| Crystal | Space group | System | Method | Remark | Result | observed |
|---|---|---|---|---|---|---|
| La2Ti4O11 | C2/c | holes | HSE06 + spin-orbit coupling | - | Seebeck coefficient S at T = 900 K and doping concentration 1e+18 cm⁻³ 832 μV/K; Seebeck coefficient S at T = 900 K and doping concentration 1e+19 cm⁻³ 634 μV/K; Seebeck coefficient S at T = 900 K and doping concentration 1e+20 cm⁻³ 435 μV/K; Seebeck coefficient S at T = 900 K and doping concentration 1e+21 cm⁻³ 239 μV/K | - |
| PdAl2 | Fm-3m | +3.6% biaxial strain in the (001) plane | DFT-HSE06 | - | minimum optical phonon frequency ω_min at the Γ point (imaginary modes negative) 217.6 cm-1 | - |
| U3Co4Ge7 | I4/mmm | - | DFT-r2SCAN | - | U-6d N(EF) per eV per U atom 0.44; U-5f N(EF) per eV per U atom 1.45; Co-3d N(EF) per eV per Co atom 0.62; Ge-4s N(EF) per eV per Ge atom 0.031; Ge-4p N(EF) per eV per Ge atom 0.21 | - |
| LiMgVO4 | Cmcm | holes | r²SCAN + spin-orbit coupling | - | Seebeck coefficient S at T = 600 K and doping concentration 1e+18 cm⁻³ 728 μV/K; Seebeck coefficient S at T = 600 K and doping concentration 1e+19 cm⁻³ 530 μV/K; Seebeck coefficient S at T = 600 K and doping concentration 1e+20 cm⁻³ 336 μV/K; Seebeck coefficient S at T = 600 K and doping concentration 1e+21 cm⁻³ 167 μV/K | - |
| SrCaBi4O8 | Cm | - | DD-r²SCANH | - | computed Eg 4.50 eV | - |
| CaTm2S4 | Pnma | - | DFT-r2SCAN | 4f levels left out | ΔE_hull 0.0 meV/atom; volumetric mass density 5.25 g cm⁻³ | density = 5.25 g/cm³ (orthorhombic) |
| V3Ni2Rh3 | Pmmm | - | DFT-r2SCAN | - | electronic DOS at the Fermi energy 0.75 per eV per atom | - |
| BaSrGaGeN | P21/m | - | r²SCAN + spin-orbit coupling | The undoped crystal's own electrons and holes change the coefficient by 10 μV/K or more up to 10¹⁹ per cm³ at 300 K, up to 10²⁰ at 600 K and up to 10²⁰ at 900 K, and the second set's often at heavier doping and lower temperature too. Those values hang on the gap, and on giving electrons and holes the same relaxation time. r2SCAN usually makes a gap too narrow. HSE06 gives these bands a gap of 0.37 eV | undoped Seebeck coefficient at room temperature in the density-of-states scattering model 138 μV/K; undoped Seebeck coefficient at 600 K in the density-of-states scattering model 103 μV/K; undoped Seebeck coefficient at 900 K in the density-of-states scattering model 96 μV/K | - |